Simulation summary

| crystal | space group | system | functional | remark | result | expt. |
|---|---|---|---|---|---|---|
| Cd4OS3 | Pmn21 | Cd-site vanadium, site 2a at 0 0.82 0.45 | r2SCAN with HSE06 band edges | further charges may be stable | zero-phonon energy for electron capture at a centre of charge +2 1.05 eV; ⟨ħω⟩ (e⁻ capture, initial q = +2) 45 meV; classical activation energy for non-radiative electron capture by a centre of charge +2 0.03 eV | - |
| Ba2RuH6 | Fm-3m | - | optB88-vdW | - | computed bandgap energy 1.81 eV | - |
| ZnGa2GeN4 | I-42m | Ni_Zn | r2SCAN with HSE06 band edges | further charges may be stable | emission FWHM at room temperature for electron capture in charge state +1 0.43 eV | - |
| BaNpCl6 | R-3 | - | r2SCAN+U | - | atomic volume 33.5 A^3/atom | - |
| WRuIr2 | Cmcm | - | DFT (r2SCAN) | - | atomic volume 14.3 A^3/atom | - |
| C7H5LaO7S | P-1 | - | r2SCAN+rVV10 | - | enthalpy of formation -1.05 eV atom⁻¹ | - |
| ordered Hf0.5Zr0.5O2 | Pc | Y_Hf-Y_Zr associate, an ordered alloy | PBE0 | the host may rearrange around Y_Hf–Y_Zr(+2); the host may rearrange around Y_Hf(+1); the host may rearrange around Y_Zr(+1) | binding energy of the complex ((Y_Hf–Y_Zr)^{2+} formed from Y_Hf^{+} + Y_Zr^{+}, positive if bound) 0.63 eV | - |
| Ca4MnO5 | C2/m | - | DFT (r2SCAN) | - | maximum magnetic moment on an individual atom 4.30 μ_B; saturation magnetisation μ_0M_s 0.00 T; energy by which FM order is favored over the best competing order -5 meV per magnetic atom | - |
| BaSi6ON8 | Imm2 | (110) surface plane, top layer a half layer of Ba, then N, from the bulk band edges | hybrid DFT (HSE06) | - | E_vac − E_VBM 5.60 eV | - |
| Cu2ZnSiSe4 | I-42m | interstitial H | r2SCAN, against HSE06's band edges | - | position of the defect's donor level below E_CBM 0.82 eV; acceptor level above the VBM 0.74 eV; depth of the defect's deepest level from the nearer band edge 0.74 eV; ΔE_form(H_i, q = +1) at the VBM 1.23 eV | - |
| strontium tungsten oxide | C2/c | Hf_Sr, 1 in 4 | TPSSh | - | computed largest spacing between adjacent energy levels near the Fermi level 3.432 eV; computed occupied-unoccupied gap 0.404 eV | - |
| Ge3SbSe6 | P21/m | - | hybrid DFT (HSE06) | - | computed bandgap energy 0.00 eV | - |
| LiFeSe4O10 | Pnc2 | at 300 K | r2SCAN+U | - | size of cubic forces relative to harmonic forces in per cent for classical thermal motion 16; four-phonon share of heat-carrying phonon scattering in per cent 11; percentage contribution of tunneling to thermal conductivity 24 | - |
| L12 ScGa3 | Pm-3m | - | DFT (r2SCAN) | - | enthalpy of formation -0.51 eV atom⁻¹ | - |
| dicesium tin hexaiodide | Fm-3m | - | r2SCAN+rVV10 | - | ρ 4.86 g/cm³; formation energy with respect to competing phases -34 meV/atom; atomization energy per atom 2.61 eV atom⁻¹ | - |
| TiSe2O5 | C2/c | - | r2SCAN+U+rVV10 | - | stiffness coefficient c11 51.7 GPa; stiffness coefficient c12 8.1 GPa; stiffness coefficient c13 33.2 GPa; stiffness coefficient c22 100 GPa; stiffness coefficient c23 25.9 GPa; stiffness coefficient c33 223 GPa | - |
| LuIr2 (111) on ZrSe2 (0001) | - | - | r2SCAN+rVV10 with HSE06 band edges | this method failed a lab check: a barrier's change between two metals on one substrate | n-type SBH 0.156 eV; p-type SBH 0.690 eV | - |
| Ag2BeSiS4 | I-4 | - | Boltzmann equation in r2SCAN | - | wave-like tunneling fraction of the lattice thermal conductivity at room temperature from the Boltzmann transport equation with r2SCAN 13.74 %; κ_L anisotropy (max/min) at room temperature from the r²SCAN phonon BTE 1.24; lattice thermal conductivity along the least conductive direction at room temperature (BTE, r2SCAN) 1.21 W/mK; r2SCAN BTE mode-averaged phonon linewidth normalized by frequency at room temperature 3.66 %; orientationally averaged κ_lat at room temperature from r2SCAN 1.4 W/mK | - |
| PtSbTe4 | P2/m | - | r2SCAN+rVV10 | - | energy cost of exfoliation per unit area (ΔE_exf) 23.5 meV/Å^2; exfoliation energy E_exf (dispersion term omitted) 6.3 meV/Å^2 | - |
| BiMnO3 | Pnma | (100) surface, 11.2 Å film | DFT (PBEsol) | - | work function 4.51 eV | - |
| AgIn2AsTe2 | I-4m2 | (100) surface plane, top layer AgIn2AsTe2, then AgIn2AsTe2, from the bulk band edges | hybrid DFT (HSE06) | - | E_vac − E_VBM 5.17 eV | - |
| ScHf3N2 | P-3m1 | - | DFT (r2SCAN) | - | density of states at the Fermi level with spin-orbit coupling 0.71 per eV per atom; E_coh (SOC) 6.62 eV atom⁻¹ | - |
| C15H16AgN3O3S | P-1 | (100) surface plane, top layer H (out of CH3S), then a half layer of H, C, a half layer of H, CH2S (out of CH3S) and C, from the bulk band edges | hybrid DFT (HSE06) | - | E_vac − E_VBM 5.48 eV | - |
| cubic dimagnesium germanide | - | - | hybrid DFT (HSE06) | - | computed E_g (direct) 1.72 eV; ρ 3.10 g/cm³; formation energy with respect to competing phases -74 meV/atom | smallest direct gap = 1.6 eV (fluorite, Γ15 to Γ1 transition, from optical spectra), density = 3.09 g/cm³ (cubic) |